Simulation summary

crystal  space group  case  theory  remark  result
Mn2FeCoAl8  I4/mmm  -  PBEsol+DMFT  -  largest lasting moment of a d shell in the paramagnet 0.960 μB; largest instantaneous moment of a d shell 2.040 μB; mass enhancement of the quasiparticles 2.089
SrSbAsO6  P312, trigonal  F_i^0 defect, 27-atom simulation cell, with respect to the elemental phases  hybrid DFT (HSE06)  -  defect formation energy 0.53 eV
C16H12N2O5  P-1, triclinic  -  r²SCAN+rVV10  -  hole mass (at 10° from the normal to the ac plane) 9.3 m_e
CdHg2Te2S  Cmc21, orthorhombic  negative charge carriers (e⁻)  r²SCAN+SOC  The undoped crystal's own electrons and holes change the coefficient by 10 μV/K or more up to 10¹⁸ per cm³ at 600 K and up to 10¹⁹ at 900 K, and the second set's often at heavier doping and lower temperature too. Those values hang on the gap, and on giving electrons and holes the same relaxation time. r2SCAN usually makes a gap too narrow. HSE06 gives these bands a gap of 0.47 eV  Seebeck coefficient at 900 K (doping 1e+18 per cm³) -106 μV/K; Seebeck coefficient at 900 K (doping 1e+19 per cm³) -105 μV/K
C6Br6  P21/c, monoclinic  -  HSE06+D3  -  lattice constant a 8.630 Å; lattice constant b 4.162 Å; lattice constant c 17.30 Å; density 3.300 g/cm³; mean distance to the nearest neighbour 1.634 Å; β of the conventional cell 116.8 °
GaAgP2Se6  Pbca, orthorhombic  -  r²SCAN+rVV10 shifted to the HSE06 gap  -  refractive index at 589 nm (along a) 2.74; refractive index at 589 nm (along b) 3.04; refractive index at 589 nm (along c) 2.83
AgRhZr4  P4/mmm, tetragonal  -  DFT (r2SCAN)  -  resistivity times mean free path along worst axis 32.6 ×10⁻¹⁶ Ω m²
RbCON4H  P-1, triclinic  (011) surface plane, top layer N, then N and N, from the bulk band edges  DFT (r2SCAN)  -  surface ionization energy 6.18 eV
GaZn5Sc2  Cmcm, orthorhombic  -  DFT (r2SCAN)  -  electrons per atom (filled shells, Sc 3d) 2.1; band centre from the Fermi level (filled shells, Sc 3d) -1.55 eV; electrons per atom (filled shells, Zn 3d) 10; band centre from the Fermi level (filled shells, Zn 3d) -7.49 eV; electrons per atom (filled shells, Ga 4s) 1.4; band centre from the Fermi level (filled shells, Ga 4s) -6.59 eV
CeK2CsBr6  P21/c, monoclinic  -  r²SCAN+U  -  energy above hull 35 meV/atom; density 3.33 g/cm³
ZrHfSSe3  Cm, monoclinic  -  PET-OMat-S+D3(BJ) (machine-learned potential)  -  volume 23.7 Å³/atom
HgPdP2O7  C2/c  electrons  r²SCAN+SOC  -  Seebeck coefficient at 300 K (doping 1e+18 per cm³) -628 μV/K; Seebeck coefficient at 300 K (doping 1e+19 per cm³) -431 μV/K; Seebeck coefficient at 300 K (doping 1e+20 per cm³) -239 μV/K; Seebeck coefficient at 300 K (doping 1e+21 per cm³) -84 μV/K
PdFe2CsCl8  C2/m, monoclinic  -  r²SCAN+U+rVV10 shifted to the HSE06 gap  -  refractive index at 589 nm (along b) 0.34; refractive index at 589 nm (at 7° from a) 2.14; refractive index at 589 nm (nearly perpendicular to the ab plane) 1.99
Au3YTe3  R-3, rhombohedral  -  r²SCAN+rVV10  -  net moment 0.00 μB/atom
Ag3BiTe4  Pmn21  -  r²SCAN+rVV10  -  nearest neighbours (Ag–Te) 2.73 Å; nearest neighbours (Bi–Te) 2.92 Å
Zr3GeO8  I-42m  Re substituting for Zr (4-fold site), 16.7% Re  DFT (r2SCAN)  doubtful: differences from other cells or methods may come from unequal k-meshes, smearings or other settings  largest spin moment on one atom 1.669 μB